First-principles data

Crystal & Space group & Case & Method & Remark & Result \\
\hline
As1 In2 N1 & R3m & - & GGA-PBEsol & doubtful & phonon-limited resistivity at 300 K 67.7 μΩ cm \\
Cd1 O3 Pt1 & Pnma & - & r²SCAN & - & volume 11.5 Å³ per atom \\
Al5 Co4 Pt1 & P4/m & - & PET-OMat-S (machine-learned potential) & - & lowest optical phonon at the zone centre (negative if imaginary) 116.1 cm⁻¹ \\
RhSb3 & Im-3 & (301) surface & r²SCAN+rVV10 & - & surface energy 1.19 J/m² \\
LaY7O12 & C2/c & Y vacancy, site 4e at 0 0.72 0.25 & r²SCAN with HSE06 band edges & further charges may be stable & transition level above valence band (+3/+2) 0.54 eV; transition level below conduction band (+3/+2) 5.03 eV; transition level above valence band (+2/+1) 0.78 eV; transition level below conduction band (+2/+1) 4.79 eV; transition level above valence band (+1/0) 1.16 eV; transition level below conduction band (+1/0) 4.41 eV \\
stannite CCdTS & I$\bar{4}$2m & substitutional Mn impurity at the Sn site, 1 of 4 replaced & PBEsol+DMFT & - & largest lasting moment of a d shell in the paramagnet 4.422 μB; largest instantaneous moment of a d shell 4.498 μB \\
TiCuPd & P6/mmm & - & r²SCAN & - & formation energy -0.20 eV per atom \\
Ag2 S2 Sn1 Te1 & Imm2 & - & r²SCAN+rVV10 & - & shear modulus 11.0 GPa; Young's modulus 30.9 GPa; Poisson ratio 0.40; density 5.44 g/cm³; hydrostatic bulk modulus 51.4 GPa; universal anisotropy index 1.7 \\